Computed values

| Compound | Space group | Theory | Result |
|---|---|---|---|
| Ir<sub>2</sub>La<sub>6</sub>SeTe<sub>3</sub> | No. 12 | r²SCAN+rVV10 | elastic stiffness C46 -1.2 GPa |
| Ca<sub>2</sub>O<sub>8</sub>Pt<sub>3</sub> | No. 12 | DFT (r2SCAN) | elastic stiffness C46 -4.8 GPa |
| Bi<sub>2</sub>La<sub>6</sub>Ni | No. 189 | r²SCAN+rVV10 | elastic stiffness C11 73.1 GPa; elastic stiffness C12 35.1 GPa; elastic stiffness C13 32.3 GPa; elastic stiffness C33 61.2 GPa; elastic stiffness C44 25.3 GPa |
| CaFeGe<sub>2</sub>Ru | No. 119 | DFT (r2SCAN) | elastic stiffness C11 173 GPa; elastic stiffness C12 78.8 GPa; elastic stiffness C13 73.0 GPa; elastic stiffness C33 162 GPa; elastic stiffness C44 58.9 GPa; elastic stiffness C66 70.1 GPa |